Simulation summary

Compound  Space group  Method  Result  experimental value
K2OsO2(OH)4  I4/mmm  r2SCAN shifted to the HSE06 gap  refractive index at long wavelengths 2.02; electronic permittivity 4.08; refractive index at 589 nm 2.25; birefringence at long wavelengths 0.488; birefringence at 589 nm 0.331; onset of direct absorption at 1 per μm 1.82 eV  -
triclinic Y4PdO7  P-1  r2SCAN shifted to the HSE06 gap  refractive index at long wavelengths 2.09; electronic permittivity 4.36; refractive index at 589 nm 2.15; birefringence at long wavelengths 0.211; birefringence at 589 nm 0.273; Abbe number 21  -
monoclinic KHgAuS2  P2/c  r2SCAN+rVV10 shifted to the HSE06 gap  refractive index at long wavelengths 2.39; electronic permittivity 5.71; refractive index at 589 nm 2.56; birefringence at long wavelengths 0.082; birefringence at 589 nm 0.123; onset of direct absorption at 1 per μm 2.93 eV  -
orthorhombic indium niobate  Pnc2  r2SCAN shifted to the HSE06 gap  refractive index at long wavelengths 2.14; electronic permittivity 4.56; refractive index at 589 nm 2.19; birefringence at long wavelengths 0.131; birefringence at 589 nm 0.144; Abbe number 29  -
rhombohedral CsBe2UCl8  R-3  r2SCAN+U shifted to the HSE06 gap  refractive index at long wavelengths 1.72; electronic permittivity 2.95; refractive index at 589 nm 1.75; birefringence at long wavelengths 0.007; birefringence at 589 nm 0.009; Abbe number 29  -
(NO)(IF5)(NO3)  P-1  r2SCAN+rVV10 shifted to the HSE06 gap  refractive index at long wavelengths 1.75; electronic permittivity 3.07; refractive index at 589 nm 1.82; birefringence at long wavelengths 0.266; birefringence at 589 nm 0.311; Abbe number 12  -
monoclinic Na2Sr3PbO6  C2/m  r2SCAN shifted to the HSE06 gap  refractive index at long wavelengths 1.97; electronic permittivity 3.86; refractive index at 589 nm 2.05; birefringence at long wavelengths 0.008; birefringence at 589 nm 0.015; Abbe number 12  -
triclinic C26H18I2N2Pd  P-1  r2SCAN+rVV10 shifted to the HSE06 gap  refractive index at long wavelengths 2.06; electronic permittivity 4.24; refractive index at 589 nm 2.24; birefringence at long wavelengths 0.432; birefringence at 589 nm 0.480; onset of direct absorption at 1 per μm 2.68 eV  -
tetragonal BaPbBr2F2  P4mm  r2SCAN shifted to the HSE06 gap  refractive index at long wavelengths 1.97; electronic permittivity 3.90; refractive index at 589 nm 2.03; birefringence at long wavelengths 0.062; birefringence at 589 nm 0.070; Abbe number 25  -
triclinic Cs2Sb2O5  P1  r2SCAN shifted to the HSE06 gap  refractive index at long wavelengths 1.77; electronic permittivity 3.14; refractive index at 589 nm 1.81; birefringence at long wavelengths 0.073; birefringence at 589 nm 0.082; Abbe number 28  -
tetragonal Bi2O2ICl  P4mm  r2SCAN+rVV10 shifted to the HSE06 gap  refractive index at long wavelengths 2.51; electronic permittivity 6.28; refractive index at 589 nm 2.65; birefringence at long wavelengths 0.182; birefringence at 589 nm 0.216; onset of direct absorption at 1 per μm 3.12 eV  -
trigonal yttrium monoxide  P-3m1  r2SCAN+rVV10 shifted to the HSE06 gap  refractive index at long wavelengths 2.88; electronic permittivity 8.32; refractive index at 589 nm 2.64; birefringence at long wavelengths 0.339; birefringence at 589 nm 0.174; onset of direct absorption at 1 per μm 1.44 eV  -
rhombohedral CaSc2HfO6  R3  r2SCAN shifted to the HSE06 gap  refractive index at long wavelengths 1.95; electronic permittivity 3.80; refractive index at 589 nm 1.98; birefringence at long wavelengths 0.049; birefringence at 589 nm 0.052; Abbe number 44  -
cubic Cs4SrSn3Br12  Im-3m  r2SCAN+rVV10 shifted to the HSE06 gap  refractive index at long wavelengths 2.13; electronic permittivity 4.52; refractive index at 589 nm 2.64; onset of direct absorption at 1 per μm 2.03 eV; calculated onset above band gap 0.02 eV; onset of direct absorption at 10 per μm 2.39 eV  -
BaAgP  P-6m2  r2SCAN+rVV10 shifted to the HSE06 gap  refractive index at long wavelengths 3.20; electronic permittivity 10.2; refractive index at 589 nm 4.01; birefringence at long wavelengths 0.525; birefringence at 589 nm 0.837; onset of direct absorption at 1 per μm 1.44 eV  -
PdCrPaO6  P-31c  r2SCAN shifted to the HSE06 gap  refractive index at long wavelengths 2.74; electronic permittivity 7.53; refractive index at 589 nm 3.12; birefringence at long wavelengths 0.158; birefringence at 589 nm 0.217; onset of direct absorption at 1 per μm 2.45 eV  -
AST zeolite SiO2  Fm-3m  r2SCAN shifted to the HSE06 gap  refractive index at long wavelengths 1.34; electronic permittivity 1.80; refractive index at 589 nm 1.35; Abbe number 85; onset of direct absorption at 1 per μm 9.14 eV; calculated onset above band gap 1.86 eV  SiO2 (phase not stated): electronic permittivity 2.3 (square of refractive index); SiO2 (quartz, P3121): refractive index 1.54 (at 633 nm)
C3H7NO  P-1  r2SCAN+rVV10 shifted to the HSE06 gap  refractive index at long wavelengths 1.60; electronic permittivity 2.55; refractive index at 589 nm 1.61; birefringence at long wavelengths 0.210; birefringence at 589 nm 0.227; Abbe number 47  -
Cs3RbCd2Br8  P-3m1  r2SCAN+rVV10 shifted to the HSE06 gap  refractive index at long wavelengths 1.68; electronic permittivity 2.84; refractive index at 589 nm 1.72; birefringence at long wavelengths 0.056; birefringence at 589 nm 0.061; Abbe number 31  -
triclinic Li5Co2MnO8  P1  r2SCAN+U shifted to the HSE06 gap  refractive index at long wavelengths 2.33; electronic permittivity 5.42; refractive index at 589 nm 2.49; birefringence at long wavelengths 0.238; birefringence at 589 nm 0.311; Abbe number 9.2  -
rhombohedral CsPaBr6  R-3m  r2SCAN+rVV10 shifted to the HSE06 gap  refractive index at long wavelengths 1.83; electronic permittivity 3.34; refractive index at 589 nm 1.89; birefringence at long wavelengths 0.001; birefringence at 589 nm 0.001; Abbe number 16  -
cubic Cs2CaPuO6  Fm-3m  r2SCAN shifted to the HSE06 gap  refractive index at long wavelengths 2.11; electronic permittivity 4.43; refractive index at 589 nm 2.24; onset of direct absorption at 1 per μm 2.37 eV; calculated onset above band gap 0.01 eV; onset of direct absorption at 10 per μm 3.41 eV  -
monoclinic HfZrIr2As2  Pm  r2SCAN shifted to the HSE06 gap  refractive index at long wavelengths 4.03; electronic permittivity 16.2; refractive index at 589 nm 4.31; birefringence at long wavelengths 0.001; birefringence at 589 nm 0.027; onset of direct absorption at 1 per μm 0.65 eV  -
rhombohedral ZnGaF6  R-3  r2SCAN shifted to the HSE06 gap  refractive index at long wavelengths 2.43; electronic permittivity 5.91; birefringence at long wavelengths 1.144; birefringence at 589 nm 0.854; onset of direct absorption at 1 per μm 1.29 eV  -
cubic MgTiRhGa  F-43m  r2SCAN shifted to the HSE06 gap  refractive index at long wavelengths 4.45; electronic permittivity 19.8; refractive index at 589 nm 7.78; onset of direct absorption at 1 per μm 1.86 eV; calculated onset above band gap 0.73 eV; onset of direct absorption at 10 per μm 1.94 eV  -
monoclinic iron(II) thiocyanate  C2/m  r2SCAN+rVV10 shifted to the HSE06 gap  refractive index at long wavelengths 2.10; electronic permittivity 4.39; refractive index at 589 nm 2.19; birefringence at long wavelengths 0.747; birefringence at 589 nm 0.858; Abbe number 14  -
AcPuN2I  P21/m  r2SCAN+rVV10 shifted to the HSE06 gap  refractive index at long wavelengths 2.50; electronic permittivity 6.27; refractive index at 589 nm 2.66; birefringence at long wavelengths 0.304; birefringence at 589 nm 0.473; onset of direct absorption at 1 per μm 1.88 eV  -
monoclinic Ca5MgBr12  C2/m  r2SCAN+rVV10 shifted to the HSE06 gap  refractive index at long wavelengths 1.79; electronic permittivity 3.20; refractive index at 589 nm 1.82; birefringence at long wavelengths 0.030; birefringence at 589 nm 0.032; Abbe number 34  -
C7H14N4O5S  P1  r2SCAN+rVV10 shifted to the HSE06 gap  refractive index at long wavelengths 1.71; electronic permittivity 2.94; refractive index at 589 nm 1.74; birefringence at long wavelengths 0.215; birefringence at 589 nm 0.241; Abbe number 36  -
monoclinic LiGa(SO4)2  C2/m  r2SCAN shifted to the HSE06 gap  refractive index at long wavelengths 1.64; electronic permittivity 2.71; refractive index at 589 nm 1.66; birefringence at long wavelengths 0.024; birefringence at 589 nm 0.025; Abbe number 78  -
monoclinic C8H16N2O2S2  P2_1/c  r2SCAN+rVV10 shifted to the HSE06 gap  refractive index at long wavelengths 1.72; electronic permittivity 2.97; refractive index at 589 nm 1.77; birefringence at long wavelengths 0.178; birefringence at 589 nm 0.228; Abbe number 19  -
tetragonal Pr4Si2O7Se3  I4_1/amd  r2SCAN shifted to the HSE06 gap  refractive index at long wavelengths 2.27; electronic permittivity 5.15; refractive index at 589 nm 2.38; birefringence at long wavelengths 0.015; birefringence at 589 nm 0.014; Abbe number 16  -